formula, theory, remark, result
cubic CaO (100) covered by cubic FeRh (100), r2SCAN+rVV10, this method failed a lab check: work of separation, W_sep 1.10 J m⁻²
cubic InP (110) covered by ilmenite-type CaSnO3 (01-12), r2SCAN+rVV10, -, W_sep 0.739 J m⁻²; shortest interfacial contact distance 2.17 Å; potential step due to the interface dipole -0.947 eV